| Compound | Space group | Case | expt. | Theory | Remark | Result |
|---|---|---|---|---|---|---|
| BiPdF6 | Fm-3m | - | - | r²SCAN | - | N_6s(EF) of Bi in states/(eV·Bi atom) 0.033; N_6p(EF) of Bi in states/(eV·Bi atom) 0.046; N_4d(EF) of Pd in states/(eV·Pd atom) 0.89; N_2p(EF) of F in states/(eV·F atom) 0.10 |
| Np2O2S | P-3m1, No. 164 | - | - | r²SCAN | - | magnitude of the Np spin magnetic moment with spin-orbit coupling 3.12 μ_B |
| intermetallic Sr2LaAg2 | P4/mbm, No. 127 | - | - | r²SCAN | - | DOS at the Fermi level 0.89 per eV per atom |
| BaCuF6 (barium copper fluoride) | R-3m, No. 166 | - | - | r²SCAN | - | imaginary part of the interband dielectric function at 0.5 eV 1.8; imaginary part of the interband dielectric function at 0.75 eV 0.00; imaginary part of the interband dielectric function at 1 eV 0.02; imaginary part of the interband dielectric function at 1.25 eV 0.77; imaginary part of the interband dielectric function at 1.5 eV 3.8; imaginary part of the interband dielectric function at 2 eV 0.99 |
| GdInCl6 | C2 | - | - | r2SCAN+rVV10 | - | formation energy per atom -2.03 eV/atom |
| intermetallic HfTi2Fe3 | P4/mmm, No. 123 | - | - | r²SCAN | - | ⟨q_Bader⟩(Hf) 1.29 e; ⟨q_Bader⟩(Ti) 1.29 e; ⟨q_Bader⟩(Fe) -1.29 e |
| Ho2Mo2C3 (holmium molybdenum carbide) | C2/m, No. 12 | - | - | r2SCAN + SOC | The undoped crystal's own electrons and holes change the coefficient by 10 μV/K or more up to 10²¹ per cm³ at 300 K, up to 10²¹ at 600 K and up to 10²¹ at 900 K, and the second set's often at heavier doping and lower temperature too. Those values, of which some even have their sign reversed, hang on the overlap, and on giving electrons and holes the same relaxation time. r2SCAN can close a real gap | intrinsic Seebeck coefficient at 300 K with DOS scattering 0 μV K⁻¹; intrinsic Seebeck coefficient at 600 K with DOS scattering -1 μV K⁻¹; intrinsic Seebeck coefficient at 900 K with DOS scattering 0 μV K⁻¹ |
| La2Zn2O5 (lanthanum zinc oxide) | Pnma, No. 62 | - | - | r2SCAN + SOC | - | spin splitting of the valence band 0.00 meV; spin-splitting coefficient αVB 0.00 eV Å; conduction-electron spin splitting 0.00 meV; spin-splitting parameter α of the conduction band 0.00 eV Å |
| Ca4Pt4Si3Ge | R3, No. 146 | - | - | v2-sregTM | - | density of states N(E) averaged over approximately EF ± 0.4 eV 0.285 states/eV per atom |
| hexagonal HfB2(10-11)/monoclinic Bi2Se3O10(110) junction | - | - | - | r2SCAN+rVV10 | - | shortest nearest-neighbour distance across the interface 1.42 angstrom; dipole potential step across the interface -0.332 eV |
| TaNb4Fe4As4 | I4/m | (100) surface | - | r²SCAN | - | E_vac − EF 4.22 eV |
| intermetallic MgAg2Ga | Fm-3m, No. 225 | - | - | r²SCAN | - | B0 84 GPa |
| WPtCd | P4/nmm | - | - | HSE06 | - | density of states N(E) averaged over approximately EF ± 0.2 eV 0.344 states/eV per atom |
| hexagonal Cd(10-11)/hexagonal Pd2Ge(10-11) junction | - | - | - | r2SCAN+rVV10 | - | W_sep 2.27 J m-2; shortest nearest-neighbour distance across the interface 2.65 angstrom; Φ(Cd) − Φ(Pd2Ge) -0.37 eV |
| YbFe2O4 (ytterbium iron oxide) | R-3m, No. 166 | - | a = 3.452 Å ((1,1)-type) | BLYP | - | length of lattice vector a 3.478 angstrom; c-axis lattice parameter 25.808 angstrom |
| Y2Ir5P2 (yttrium iridium phosphide) | P4/mmm, No. 123 | - | - | r²SCAN | - | DOS at the Fermi level 0.30 per eV per atom |
| intermetallic Nd2RhCu | P21/m, No. 11 | - | - | phonons alone in r2SCAN, at 300 K | - | mean free path of conduction electrons at 300 K with the r2SCAN meta-GGA 4.4 nm |
| cubic Lu2O3 | - | Ce atom occupying a Lu lattice site, 8a position with (x, y, z) = (0, 0, 0) | - | HSE06 | - | (1+/0) level relative to the valence band maximum 2.99 eV; (1+/0) level's depth below the conduction band minimum 2.37 eV |
| LaRhSi2 | P21/m | - | - | r²SCAN | - | DOS at the Fermi level 0.66 per eV per atom |
| CuMgInTe3 (copper magnesium indium telluride) | Cm, No. 8 | Zn atom occupying an In lattice site | - | r2SCAN+rVV10 with HSE06 band edges | - | unpaired electron number in the q = 0 state 1; unpaired electron number in the q = -1 state 0.00 |
| Sc4GaSe2S | P2/m, No. 10 | - | - | r²SCAN | - | second-order elastic constant C44 67.7 GPa; second-order elastic constant C55 65.9 GPa; second-order elastic constant C66 54.7 GPa; second-order elastic constant C15 -15.2 GPa; second-order elastic constant C25 20.6 GPa; second-order elastic constant C35 2.1 GPa |
| Li2La2Ti3O10 | I4/mmm | - | - | r²SCAN | - | hole Fröhlich coupling constant 5.87; ⟨ħω_LO⟩ 72 meV |
| BaSrF4 (barium strontium fluoride) | I41/amd, No. 141 | at a temperature of 300 K | - | r²SCAN | - | κL ∥ a (within one 100 nm grain) 3.1 W/mK; intragrain lattice thermal conductivity along b for a grain size of 100 nm 3.1 W/mK; grain-interior phonon thermal conductivity parallel to c at 100 nm grain size 3.4 W/mK |
| Nd2TiO5 (neodymium titanium oxide) | Pnma, No. 62 | - | - | r²SCAN | - | shear modulus of elasticity 60.1 GPa; E-modulus 157 GPa; transverse contraction ratio 0.31; calculated density 5.83 g cm⁻³; hydrostatic bulk modulus 136 GPa; universal elastic anisotropy index 0.27 |
| Au3Ge2Bi2 | C2/m | - | - | r2SCAN+rVV10 | - | shear modulus of elasticity 11.0 GPa; E-modulus 31.1 GPa; transverse contraction ratio 0.42; calculated density 11.3 g cm⁻³; hydrostatic bulk modulus 60.9 GPa; universal elastic anisotropy index 2.5 |
| Ir4Ni | I4/m | - | - | PET-OMat-S (machine-learned potential) | - | mean atomic volume 13.9 Å³/atom |
| SrLaMnWO6 | I-4 | - | SrLaMnWO6 (ordered perovskite): Curie-Weiss temperature = -130 K (extrapolated from Curie-Weiss region above 400 C) | r²SCAN | - | Néel temperature 141 K; mean-field ordering temperature 205 K; Curie–Weiss temperature -64 K; maximum magnon velocity 8.4 km/s; lowest spin-wave speed c_min 3.9 km/s |
| Li3PTeSe3 | Cm, No. 8 | - | - | MACE-MPA-0 (machine-learned potential) | - | lowest optical phonon frequency at Γ (imaginary shown as negative) 43.31 cm^-1 |
| CdMn2SnO6 (cadmium manganese tin oxide) | R3, No. 146 | at the lattice parameters of ZnMn2SnO6 | - | PET-OMat-S (machine-learned potential) | without LO-TO splitting | highest phonon wavenumber at q = 0 (without LO–TO splitting) 610 cm^-1 |
| CaBPO5 | P3121 | - | - | r²SCAN | - | formation energy per atom -2.87 eV/atom |
| Ba2Mg2Sb2O | P63/mmc, No. 194 | - | - | PET-OMat-S (machine-learned potential) | without LO-TO splitting | highest phonon wavenumber at q = 0 (without LO–TO splitting) 601 cm^-1 |
| CuIn3P2Te2 | P-4m2, No. 115 | conduction-band electrons | - | HSE06 + SOC | - | peak relaxation-time-normalized power factor at 300 K with S at least 100 μV K⁻¹ in absolute value 1.1 ×10¹⁰ W/(m K² s); peak relaxation-time-normalized power factor at 600 K with S at least 100 μV K⁻¹ in absolute value 3.0 ×10¹⁰ W/(m K² s) |